First-principles data

crystal & space group & method & total spin moment [μB per formula unit] \\
\hline
BaNiCo2Cl8 & P-3 & r²SCAN+U & 4.00 \\